Computed values

| Formula | Method | Remark | Result |
|---|---|---|---|
| 1L-MoSSe (Se side down)/NbSe₂ | r2SCAN+rVV10 | - | unrelaxed interfacial cleavage energy 0.310 J m⁻²; interfacial spacing 3.42 angstrom; contact work function 5.76 eV; vacuum-level shift ΔE_vac upon sheet adsorption 0.359 eV |
| 1L-WS₂/V(110) | r2SCAN+rVV10 | - | unrelaxed interfacial cleavage energy 1.90 J m⁻²; interfacial spacing 2.10 angstrom; contact work function 4.94 eV; vacuum-level shift ΔE_vac upon sheet adsorption -0.337 eV |
| 1L-WSi₂N₄/Zr(10-10) | r2SCAN+rVV10 | the sheet didn't stay whole | unrelaxed interfacial cleavage energy 1.020 J m⁻²; interfacial spacing 2.59 angstrom; contact work function 3.842 eV; vacuum-level shift ΔE_vac upon sheet adsorption -0.609 eV |
| monolayer SnS on Bi(0001) | r2SCAN+rVV10 | - | unrelaxed interfacial cleavage energy 0.382 J m⁻²; interfacial spacing 3.031 angstrom; contact work function 4.036 eV; vacuum-level shift ΔE_vac upon sheet adsorption 0.001 eV |
| monolayer SnO on Bi(0001) | r2SCAN+rVV10 | - | unrelaxed interfacial cleavage energy 0.319 J m⁻²; interfacial spacing 2.96 angstrom; contact work function 4.13 eV; vacuum-level shift ΔE_vac upon sheet adsorption -0.161 eV |
| monolayer PtSe2 on Ca2N | r2SCAN+rVV10 | the sheet didn't stay whole | unrelaxed interfacial cleavage energy 2.08 J m⁻²; interfacial spacing 2.44 angstrom; contact work function 3.59 eV; vacuum-level shift ΔE_vac upon sheet adsorption 1.15 eV |
| 1L-MoSi₂N₄/HfTe₂ | r2SCAN+rVV10 | - | unrelaxed interfacial cleavage energy 0.271 J m⁻²; interfacial spacing 3.53 angstrom; contact work function 4.85 eV; vacuum-level shift ΔE_vac upon sheet adsorption -0.135 eV |
| 1L-PtSe₂/Pb(111) | r2SCAN+rVV10 | - | unrelaxed interfacial cleavage energy 0.507 J m⁻²; interfacial spacing 3.06 angstrom; contact work function 3.91 eV |
| 1L-MoSSe (Se side down)/Cu(100) | r2SCAN+rVV10 | - | unrelaxed interfacial cleavage energy 0.967 J m⁻²; interfacial spacing 2.417 angstrom; contact work function 4.671 eV; vacuum-level shift ΔE_vac upon sheet adsorption 0.469 eV |
| 1L-GaTe/WSi₂(110) | r2SCAN+rVV10 | - | unrelaxed interfacial cleavage energy 0.896 J m⁻²; interfacial spacing 2.73 angstrom; contact work function 4.26 eV |
| 1L-MoTe₂/ZrN(100) | r2SCAN+rVV10 | - | unrelaxed interfacial cleavage energy 1.14 J m⁻²; interfacial spacing 3.14 angstrom; contact work function 2.20 eV; vacuum-level shift ΔE_vac upon sheet adsorption 1.94 eV |
| 1L-HfSe₂/Re(10-10) | r2SCAN+rVV10 | - | unrelaxed interfacial cleavage energy 1.74 J m⁻²; interfacial spacing 1.95 angstrom; contact work function 4.82 eV; vacuum-level shift ΔE_vac upon sheet adsorption -0.0585 eV |